Compound; Functional; Remark; Result
RbNdO2(0001) (R-3m) covered by KF(100) (Fm-3m), coincidence cell 2; r2SCAN+rVV10; -; "work of separation 0.178 J m⁻²; d_min (film–substrate) 2.88 angstrom; interface dipole Δ 0.255 eV"
Pbcn Mo2C(010) on I4/mmm Ba2ZrO4(110); r2SCAN+rVV10; this method failed a lab check: work of separation; work of separation 1.71 J m⁻²
MgAl2Se4(0001) (R-3m) covered by CaF2(111) (Fm-3m); r2SCAN+rVV10; -; "work of separation 0.337 J m⁻²; d_min (film–substrate) 3.30 angstrom; interface dipole Δ 0.278 eV"
LaCrO3(110) (Pnma) covered by Te2O5(001) (P21); r2SCAN+rVV10; -; "work of separation 2.05 J m⁻²; d_min (film–substrate) 1.94 angstrom"
In2O3(110) (Ia-3) covered by Nb(110) (Im-3m); r2SCAN+rVV10; this method failed a lab check: work of separation; work of separation 3.63 J m⁻²
R-3m BaGeF6(10-10) on I-43d Bi4Si3O12(100); r2SCAN+rVV10; -; "work of separation 0.546 J m⁻²; d_min (film–substrate) 2.45 angstrom; interface dipole Δ 0.565 eV"
Lu(10-11) (P63/mmc) covered by Na(110) (Im-3m); r2SCAN+rVV10; -; "work of separation 1.08 J m⁻²; d_min (film–substrate) 3.38 angstrom; contact potential -0.482 eV"
MgNb2O6(100) (Pbcn) covered by LaYO3(110) (Pnma); r2SCAN+rVV10; -; "work of separation 1.75 J m⁻²; d_min (film–substrate) 1.96 angstrom; interface dipole Δ -0.692 eV"
ZnS(10-10) (P63mc) [4H polytype] covered by BaZnOS(010) (Cmcm); r2SCAN+rVV10; -; "work of separation 0.621 J m⁻²; d_min (film–substrate) 2.37 angstrom; interface dipole Δ -0.950 eV"
Ba4Sb2O(001) (I4/mmm) covered by SrO(100) (Fm-3m); r2SCAN+rVV10; -; "work of separation 0.576 J m⁻²; d_min (film–substrate) 2.65 angstrom; interface dipole Δ -1.10 eV"
CuInSe2(101) (I-42d) covered by AlO2H(100) (Pnma); r2SCAN+rVV10; -; "work of separation 0.249 J m⁻²; d_min (film–substrate) 2.33 angstrom; interface dipole Δ -0.655 eV"
Ag2SiO3(011) (P212121) covered by MgF2(100) (P42/mnm); r2SCAN+rVV10; -; "work of separation 0.753 J m⁻²; d_min (film–substrate) 2.12 angstrom; interface dipole Δ 2.16 eV"
Nb2B3(010) (Cmcm) covered by TaAs2(20-1) (C2/m); r2SCAN+rVV10; -; "work of separation 3.46 J m⁻²; d_min (film–substrate) 2.52 angstrom; contact potential 0.98 eV"
RbNdS2(10-14) (R-3m) covered by ScGe(010) (Cmcm); r2SCAN+rVV10; this method failed a lab check: work of separation; work of separation 0.75 J m⁻²
SrBr2(100) (P4/n) covered by CdBr2(0001) (P63mc) [4H polytype]; r2SCAN+rVV10; -; "work of separation 0.206 J m⁻²; d_min (film–substrate) 3.43 angstrom; interface dipole Δ -0.594 eV"
KZnF3(100) (Pm-3m) covered by PdCoO2(0001) (R-3m), coincidence cell 3; r2SCAN+rVV10; this method failed a lab check: work of separation; work of separation 1.50 J m⁻²
In2Si2O7(110) (C2/m) covered by As2Te3(201) (C2/m); r2SCAN+rVV10; -; "work of separation 0.39 J m⁻²; d_min (film–substrate) 2.89 angstrom; interface dipole Δ -0.85 eV"
Si(110) (Fd-3m) covered by NbB(010) (Cmcm); r2SCAN+rVV10; this method failed a lab check: work of separation; work of separation 4.15 J m⁻²
InGaSb2(100) (P-4m2) [zincblende (110)] covered by TiNb3O6(10-11) (R-3); r2SCAN+rVV10; -; "work of separation 0.85 J m⁻²; d_min (film–substrate) 2.15 angstrom; interface dipole Δ -0.05 eV"
Mg2GeO4(110) (Fd-3m) covered by NaBr(110) (Fm-3m); r2SCAN+rVV10; -; "work of separation 1.16 J m⁻²; d_min (film–substrate) 2.22 angstrom; interface dipole Δ -0.250 eV"
PtCoO2(01-12) (R-3m) covered by NbB2(10-11) (P6/mmm); r2SCAN+rVV10; -; "work of separation 2.23 J m⁻²; d_min (film–substrate) 1.49 angstrom; contact potential -0.67 eV"
Ca2SnO4(010) (Pbam) covered by NaBr(110) (Fm-3m); r2SCAN+rVV10; -; "work of separation 1.03 J m⁻²; d_min (film–substrate) 2.23 angstrom; interface dipole Δ 0.697 eV"
Pnma Pd3B(001) on Fm-3m TaN(100); r2SCAN+rVV10; -; "work of separation 2.55 J m⁻²; d_min (film–substrate) 2.28 angstrom; contact potential 1.87 eV"
Nb2O5(111) (C2/c) covered by ScN(100) (Fm-3m); r2SCAN+rVV10; -; "work of separation 1.74 J m⁻²; d_min (film–substrate) 2.05 angstrom; interface dipole Δ -1.38 eV"
KMnF3(100) (Pm-3m) covered by Cs2O(10-14) (R-3m); r2SCAN+rVV10; -; "work of separation 1.29 J m⁻²; d_min (film–substrate) 1.96 angstrom; interface dipole Δ -1.92 eV"
W(110) on TiSi-ended Ti5Si3(10−11) (Mn5Si3 structure); r2SCAN+rVV10; -; "work of separation 4.00 J m⁻²; W_adh (upper limit 2 × metal surface energy) 4.00 J m⁻²; contact angle (CA) 89 degrees; interfacial separation 1.75 angstrom"
ZrO2(110) (P21/c) covered by La(111) (Fm-3m); r2SCAN+rVV10; this method failed a lab check: work of separation; work of separation 1.67 J m⁻²
GaAs(110) (F-43m) covered by Ga7Te10(01-12) (R32); r2SCAN+rVV10; -; "work of separation 0.448 J m⁻²; d_min (film–substrate) 2.42 angstrom"
P-3m1 SnSe2(0001) on Fm-3m RbCl(100); r2SCAN+rVV10; -; "work of separation 0.21 J m⁻²; d_min (film–substrate) 3.65 angstrom; interface dipole Δ 0.23 eV"
LaSn3(110) (Pm-3m) covered by Pt(110) (Fm-3m); r2SCAN+rVV10; -; "work of separation 3.82 J m⁻²; d_min (film–substrate) 2.63 angstrom; contact potential 1.33 eV"
TaMoN(001) (P4/nmm) covered by PdGa(100) (P213); r2SCAN+rVV10; -; "work of separation 1.59 J m⁻²; d_min (film–substrate) 2.23 angstrom; contact potential 1.84 eV"
Sb2S3(100) (Pnma) covered by Mo(111) (Im-3m); r2SCAN+rVV10; this method failed a lab check: work of separation; work of separation 2.87 J m⁻²